We ran rMS-RPBEl on WTaSe3S in Pm (remark: doubtful: it includes the strain energy of another functional's geometry) and found that its formation energy is -0.6 eV/atom.
When Cl_O in α-alumina is calculated with DFT (r2SCAN) (remark: the host may rearrange around Cl_O(-1)), the E(1+/1-) - E_VBM is 7.09 eV.
When europium gold silicide (EuAu2Si2) in I4/mmm is calculated with DFT (r2SCAN), the ωp is 4.28 eV, the √⟨v_F²⟩ is 5.32 ×10⁵ m/s, the ρλ is 15.3 ×10⁻¹⁶ Ω m², the smallest intraband plasma frequency is 4.23 eV, the maximum plasma energy ħω_p is 4.36 eV and the resistivity × MFP along the best axis is 13.7 ×10⁻¹⁶ Ω m².
When intermetallic Mn2PdAu in Pmmm is calculated with DFT (r2SCAN), the average Mn Bader charge is 0.89 e, the average Pd Bader charge is -0.86 e and the average Au Bader charge is -0.91 e.
When GeSiC2 in P-6m2 is calculated with PBEsol on HSE06 bands with spin–orbit coupling, the directionally averaged electron mobility at room temperature is 174.8 cm² V⁻¹ s⁻¹, the electron mobility (⊥ c, 300 K) is 236.7 cm² V⁻¹ s⁻¹, the electron mobility along the c axis at room temperature is 50.86 cm² V⁻¹ s⁻¹, the electron mobility along the stress direction at room temperature is 236.7 cm² V⁻¹ s⁻¹, the average μe perpendicular to the stress direction at room temperature is 143.8 cm² V⁻¹ s⁻¹ and the Tr(μh)/3 at room temperature is 65.42 cm² V⁻¹ s⁻¹.
We ran hybrid DFT (HSE06) on strontium ruthenium hydride (Sr2RuH6) in Fm-3m and found that its calculated lowest direct bandgap is 3.69 eV and its calculated Eg (with SOC) is 3.56 eV.
When cobalt phosphoselenide in P21/c is calculated with r2SCAN with spin–orbit coupling (remark: The undoped crystal's own electrons and holes change the coefficient by 10 μV/K or more up to 10¹⁹ per cm³ at 600 K and up to 10²⁰ at 900 K, and the second set's often at heavier doping and lower temperature too. Those values hang on the gap, and on giving electrons and holes the same relaxation time. r2SCAN usually makes a gap too narrow. HSE06 gives these bands a gap of 0.92 eV), the intrinsic Seebeck coefficient at room temperature is 269 uV/K, the intrinsic Seebeck coefficient at 600 K is 140 uV/K and the intrinsic Seebeck coefficient at 900 K is 94 uV/K.
We ran MACE-MPA-0 (machine-learned potential) on S_P (site 1 of 2) in yttrium hafnium phosphide (Y5HfP6) in C2/m (1/18 substitution) and found that its substitution energy E_sub is -1.0 eV.
When thallium silver palladium oxide (Tl2Ag2PdO6) in C2/m is calculated with r2SCAN shifted to the HSE06 gap, the calculated absorption onset relative to the band gap is 0.97 eV, the direct optical absorption onset E_onset at 10 μm⁻¹ is 2.83 eV, the α at 589 nm (direct transitions only) is 0.22 per μm and the theoretical maximum power conversion efficiency of a 0.5 μm thick solar cell from direct absorption is 11.7 %.
We ran DFT (r2SCAN) on intermetallic Ta2Ti3Pt3 in Cmmm and found that its mean nearest-neighbour (NN) distance of titanium for a coordination number of 12 is 2.847 Å.
When intermetallic Li2CaIn in Fm-3m is calculated with DFT (r2SCAN), the ε2^inter(0.5 eV) is 26, the ε2^inter(0.75 eV) is 9.6, the ε2^inter(1 eV) is 4.5, the ε2^inter(1.25 eV) is 5.0, the ε2^inter(1.5 eV) is 9.6 and the ε2^inter(2 eV) is 15.
We ran r2SCAN with spin–orbit coupling on valence-band holes in AlCuGeS4 in I-4 and found that its 900 K Seebeck coefficient when doped to 1e+18 carriers per cubic centimeter is 864 uV/K, its 900 K Seebeck coefficient when doped to 1e+19 carriers per cubic centimeter is 665 uV/K, its 900 K Seebeck coefficient when doped to 1e+20 carriers per cubic centimeter is 467 uV/K and its 900 K Seebeck coefficient when doped to 1e+21 carriers per cubic centimeter is 268 uV/K.
We ran r2SCAN+rVV10 shifted to the HSE06 gap on thallium technetium chloride (Tl2TcCl6) in P-3m1 and found that its no(589 nm) is 2.29 and its nc(589 nm) is 2.24.
We ran r2SCAN+rVV10 with HSE06 band edges on a silica(101) [P41212]/manganese titanate (0001) stack and found that its barrier height for holes going from SiO2 to MnTiO3 is -2.81 eV and its barrier height for electrons going from MnTiO3 to SiO2 is 1.39 eV.
We ran r2SCAN+U, with independent particles on vanadium molybdenum oxide (VMo2O6) in Pmn21 (gap: HSE06, wavelength: 365, period: 100, width: 30, height: 150) and found that its film RI at 365 nm is 2.52 and its thin-film extinction coefficient (k) at λ = 365 nm is 0.49.
When MnTa2O6 in P42/mnm is calculated with r2SCAN+U, the elastic stiffness constant C11 is 254 GPa, the elastic stiffness constant C12 is 166 GPa, the elastic stiffness constant C13 is 138 GPa, the elastic stiffness constant C33 is 391 GPa, the elastic stiffness constant C44 is 77.1 GPa and the elastic stiffness constant C66 is 186 GPa.
We ran DFT (r2SCAN) on LaRhPdAu in Pmmm (remark: metallic, and in good metals electrons carry most of the heat) and found that its Wiedemann–Franz estimate of κe at room temperature is 54 W/(m·K), its bulk modulus divided by modulus of rigidity is 2.81, its speed of longitudinal sound waves is 3.92 km s⁻¹, its transverse speed of sound is 1.92 km s⁻¹, its average acoustic velocity is 2.16 km s⁻¹, its T_Debye is 242 K and its κph,min is 0.61 W/(m·K).
We ran r2SCAN+rVV10 on scandium indium antimonide (ScInSb2) in P1 and found that its volume per atom is 30 A^3/atom.
We ran DFT (r2SCAN) on RbK2TlF6 in P21/c and found that its energy above the hull (EAH) is 16 meV atom⁻¹, its cohesive energy is 3.63 eV/atom, its ρ_calc is 4.15 g/cm3 and its ΔEf with SOC is -2.634 eV/atom.
We ran r2SCAN with HSE06 band edges on N_O in AgAsTeO6 in P-31c (in equilibrium with the host's decomposition products) and found that its defect formation energy ΔHD,q (q = 0, EF = EV) is 4.23 eV and its defect formation energy ΔHD,q (q = -1, EF = EV) is 5.54 eV.
When PN2F5 in P1 is calculated with rVV10 (remark: doubtful), the volume per atom is 16 A^3/atom.
When C4H10F4GeS2 in P21/c (pressurized to 3 GPa) is calculated with r2SCAN+D3(BJ), the distance from C to its farthest first-shell neighbor is 1.089 Å and the volumetric change is -11.09 %.
When Sb4Te5Se in Cm is calculated with HSE06 with spin-orbit coupling, the HSE06 energy gap without minus with spin-orbit interaction is 0.38 eV.
When tin(II) phosphate in P21/c is calculated with r2SCAN shifted to the HSE06 gap, the direct optical absorption onset E_onset at 1 μm⁻¹ is 4.69 eV, the calculated absorption onset relative to the band gap is 0.33 eV, the direct optical absorption onset E_onset at 10 μm⁻¹ is 4.89 eV, the α at 589 nm (direct transitions only) is 0.00 per μm and the theoretical maximum power conversion efficiency of a 0.5 μm thick solar cell from direct absorption is 0.0 %.
We ran hybrid DFT (HSE06) on calcium hafnium ruthenium oxide (Ca2HfRuO6) in P21/c and found that its calculated lowest direct bandgap is 1.88 eV.
When strontium osmium oxide (SrOs2O8) in C2/m is calculated with r2SCAN+rVV10, the monolayer IP is 5.72 eV, the monolayer electron affinity is 5.34 eV, the monolayer total magnetic moment is 2 μB per formula unit, the monolayer thickness excluding van der Waals radii is 6.87 Å, the bulk interlayer spacing is 4.76 Å and the closest interlayer contact distance is 2.97 Å.
When C7H8CuN4S2 in P-1 is calculated with hybrid DFT (HSE06), the calculated lowest direct bandgap is 2.29 eV.
We ran r2SCAN, of the electrons alone, at long wavelengths on Zn(N3)2 in C2 and found that its birefringence magnitude is 0.409 and its optical index n is 1.710.
We ran r2SCAN+rVV10 on indium selenide (In5Se) in C2/m and found that its formation energy is -0.2 eV/atom.
We ran r2SCAN+U on barium strontium manganese oxide (Ba4SrMn2O9) in P321 and found that its maximum sphere-projected spin moment is 2.62 μB, its average spin splitting in the highest 1 eV of occupied states is 0.006 eV, its average spin splitting in the lowest 1 eV of unoccupied states is 0.003 eV and its total energy of the lowest non-AM ordering minus that of the lowest AM ordering is 0.5 meV per magnetic atom.
We ran DFT (r2SCAN) on intermetallic Fe5CoPd6 in Immm and found that its density of states within about 0.4 eV of the Fermi energy is 0.608 states/eV per atom, its spin polarization around the Fermi energy is -58.57 % and its maximum local spin moment is 3.355 μB.
We ran DFT (r2SCAN) on intermetallic Ca8Mg2Ga in C2/m and found that its principal component of the electric field gradient at the gallium site is 2.28 ×10²¹ V/m² and its modulus of the gallium nuclear quadrupole coupling e²Qq/h is 9.43 MHz.